Simulation summary

crystal; space group; method; theoretical VBM–CBM gap [eV]
tetragonal Al4AsO3; I4/mmm; LDA; 0.00